First-principles data

Sc2GeTe [P-3m1, no. 164]
functional: BEEF-vdW
remark: doubtful: it includes the strain energy of another functional's geometry
formation energy: -0.87 eV per atom

Ru2HfGe2 [I4/mmm]
functional: r2SCAN meta-GGA
density of states within about 0.2 eV of the Fermi level: 0.312 states/eV per atom

Fm-3m MgO(100) on I4/mmm Ba3In2O6(001)
functional: r2SCAN+rVV10
work of separation: 0.81 J/m²
shortest distance across: 2.12 Å
interface dipole: 1.37 eV

La3CuSiS7 [P6_3, no. 173], silicon-on-copper antisite defect, optimal growth conditions for forming the defect
functional: r2SCAN with HSE06 band edges
remark: further charges may be stable
formation energy with Fermi level at valence band top (charge +3): -2.76 eV
formation energy with Fermi level at valence band top (charge +2): -1.80 eV
formation energy with Fermi level at valence band top (charge +1): -0.20 eV
formation energy with Fermi level at valence band top (charge -1): 4.70 eV

Sc2HfTe4 [C2/m, no. 12]
functional: r2SCAN+rVV10
mean Bader basin volume (Sc): 12.0 Å³
mean Bader basin volume (Hf): 16.2 Å³
mean Bader basin volume (Te): 38.6 Å³

CdPo [F-43m]
functional: PBEsol0
remark: doubtful: the run may have ended in a false, metastable or unconverged electronic or spin state
theoretical smallest direct gap: 0.493 eV

Y3NpSb4 [Pm-3m, no. 221]
functional: PET-OMat-S (machine-learned potential)
formation energy: -0.93 eV per atom

Ag2FeAlO4 [P-3m1, no. 164]
functional: r2SCAN+U and PBEsol+U
electronic permittivity: 7.51
ionic permittivity: 5.94
refractive index: 2.74
birefringence: 0.212
reflectance below the gap: 0.217
electronic polarisability: 15.3 Å³ per formula unit

Mo2VO6 (001) [P4_2/mnm, no. 136], 12.5 Å thick layer
functional: HSE06 hybrid DFT
remark: doubtful: this k-mesh is coarse for a metal
work function: 4.41 eV

amorphous GeTeS (atomic ratio Ge:Te:S = 39:34:27)
functional: r2SCAN+rVV10
remark: a learned potential made the glass
density: 4.521 g/cm³
Young's modulus: 23.678 GPa
mean coordination: 2.743
mean bond length: 2.480 Å
formation energy: -0.081 eV/atom

D022 Pd3In
functional: r2SCAN meta-GGA
percent change of axes for 1 percent of volume (a): 0.36
percent change of axes for 1 percent of volume (c): 0.27

PdTiO4 [I4_1md, no. 109], substitutional nitrogen impurity at the oxygen site, Wyckoff position 8b (0, 0.31, 0.99), chemical potentials fixed by the host's decomposition products
functional: r2SCAN with HSE06 band edges
formation energy with Fermi level at valence band top (charge +1): 3.38 eV
formation energy with Fermi level at valence band top (charge 0): 4.01 eV
formation energy with Fermi level at valence band top (charge -1): 6.12 eV

U3TiGe5 (10-10) [P6_3/mcm, no. 193]
functional: r2SCAN meta-GGA
work function: 3.26 eV

K2GaAlSe4 [I-4, no. 82]
functional: r2SCAN+rVV10
energy above hull: 51 meV/atom
cohesive energy: 3.61 eV/atom
density: 3.64 g/cm³

Pb0.143Ge0.857Te [R3m, no. 160], disordered solid solution
functional: r2SCAN+rVV10
mean nearest neighbour distances (Ge–Te): 3.05 Å
mean nearest neighbour distances (Pb–Te): 3.19 Å

LiEu3SiO4Cl3 [Pmna, no. 53]
functional: r2SCAN meta-GGA
mean Bader basin volume (Li): 3.7 Å³
mean Bader basin volume (Eu): 19.2 Å³
mean Bader basin volume (Si): 2.8 Å³
mean Bader basin volume (O): 16.2 Å³
mean Bader basin volume (Cl): 30.9 Å³

Zn2InGa2 (101) [I4/mmm, no. 139], terminated by half a plane of In over Ga
functional: r2SCAN meta-GGA
surface energy: 0.66 J/m²

InAl4NAs4 [R3m, no. 160], in the unit cell of InGa4NAs4
functional: DFT (PBEsol)
lowest optical phonon at the zone centre (negative if imaginary): 42.92 cm⁻¹

LaPt2Ga [P6_3/mmc, no. 194]
functional: r2SCAN meta-GGA
quadrupole coupling size (Ga): 35.3 MHz
highest NQR line (Ga): 17.6 MHz

Y3RhB7 [Cmcm, no. 63]
functional: r2SCAN meta-GGA
reflectance (450 nm): 42 %
reflectance (550 nm): 40 %
reflectance (633 nm): 41 %
reflectance (650 nm): 42 %

orthorhombic V2MoO8 (010)/hexagonal SrCuAs (10-10) heterojunction
functional: r2SCAN+rVV10 with HSE06 band edges
valence offset (film less substrate): -2.43 eV
conduction offset (film less substrate): -1.01 eV

Ga5SbAs4 [I-4, no. 82]
functional: r2SCAN+rVV10
bulk modulus: 70 GPa

K2Li2PdO4 [C2/m]
functional: r2SCAN meta-GGA
field gradient Vzz (K): -3.14 ×10²¹ V/m²
field gradient's asymmetry (K): 0.08
quadrupole coupling size (K): 4.58 MHz
highest NQR line (K): 2.29 MHz
field gradient Vzz (Li): -0.21 ×10²¹ V/m²
field gradient's asymmetry (Li): 0.10

CuCdAlTe3 [Cm], Cd vacancy, in the growth that favours it most
functional: r2SCAN+rVV10 with HSE06 band edges
formation energy with Fermi level at valence band top (charge 0): 1.01 eV
formation energy with Fermi level at valence band top (charge -1): 1.11 eV
formation energy with Fermi level at valence band top (charge -2): 1.67 eV